Simulation summary

We ran DFT (r2SCAN) on Pb₂CdSe₃ [C2/m, No. 12] and found that its D_calc is 7.738 g/cm^3, its average nearest-neighbor distance ⟨dNN⟩ is 2.918 Å and its average bond length from Se to its 6 closest atoms is 3.015 Å.

We ran Boltzmann equation in PET-OMat, on a structure that the potential relaxed and DFT didn't, with Mg's mass set to 51 on Mg₂SiO₄ [Fd-3m, No. 227] (temperature: 300, mass of: Mg, mass: 51.0) and found that its proportion of lattice thermal conductivity due to intermode tunnelling at room temperature (Boltzmann transport, ML interatomic potential, modified mass for one element) is 2.38 %, its Γ_4ph/Γ_total of heat-carrying modes (300 K, MLIP-based BTE, modified mass for one element) is 3.9 %, its Λ50 at room temperature (phonon BTE, MLIP, mass of one element changed) is 89.0 nm, its a-axis phonon thermal conductivity κph at room temperature (Boltzmann transport, machine-learned force field, one element's mass artificially changed) is 20.74 W/mK, its κph,b (300 K, BTE with an ML potential, modified mass for one atomic species) is 20.74 W/mK and its κ_lat,c (300 K, BTE, ML potential, mass substitution on one element) is 20.74 W/mK.

When RbK₂Np₃S₈ [Cm, No. 8] is calculated with r2SCAN+rVV10, the effective electron mass in the b direction is 1.9 m_0 and the electron effective mass along [100] is 5.0 m_0.

We ran DSH on elpasolite Cs₂AgBiCl₆ (biaxially strained by -1.5% in the (001) plane) and found that its calculated band gap is 3.92 eV. Experimentally, unstrained Cs2AgBiCl6 (elpasolite (double perovskite), Fm-3m) has a band gap of 2.77 eV (powder, indirect).

When perovskite SrSnO₃ [Pnma, No. 62] is calculated with DFT (r2SCAN), the DOS effective mass md* of the conduction band is 0.36 m_0, the conduction band effective density of states Nc at room temperature is 5.5e+18 cm⁻³, the ΔE to next CB is 2.88 eV, the hole effective mass is 2.1 m_0, the DOS effective mass m*_DOS (holes) is 3.8 m_0 and the valence band effective density of states Nv at room temperature is 1.8e+20 cm⁻³.

We ran HISS on LaNi₃GaB [P-31m, No. 162] and found that its DOS within ~0.4 eV of EF is 0.448 states/eV per atom.

We ran DFT (r2SCAN) on Sc2SbSe [Pnma] and found that its ρλ along the worst axis is 66.3 ×10⁻¹⁶ Ω m².

We ran r2SCAN+rVV10 on Ca3InAs3 [Pnma] and found that its Bader partial charge averaged over Ca sites is 1.43 e, its Bader partial charge averaged over In sites is 0.59 e and its Bader partial charge averaged over As sites is -1.63 e.

We ran Boltzmann equation in r2SCAN on Mn₃CrSe₆ [R-3, No. 148] (remark: without scattering by electrons or spins; metallic, and in good metals electrons carry most of the heat; the lattice part leaves out scattering by electrons, so may be too high) and found that its κph anisotropy ratio (max/min, 300 K, r2SCAN-BTE) is 1.24, its 300 K lattice thermal conductivity (LTC) in the lowest-κ direction from r2SCAN Boltzmann transport calculations is 1.70 W/mK and its average lattice thermal conductivity at room temperature from the Boltzmann transport equation with r2SCAN is 1.98 W/mK.

When BaMn₂O₃ [Immm, No. 71] is calculated with r2SCAN+U, the splitting between the top valence band and the next same-spin band is 0.29 eV.

When a CaCN₂(01-12) slab [R-3m, No. 166] (top layer N, then CaC) is calculated with DFT (r2SCAN), the γ_surf is 0.49 J/m2.

When HgZn₃Se₂Te₂ [Pm, No. 6] is calculated with DFT (r2SCAN), the electron effective mass m* is 0.07 m_0.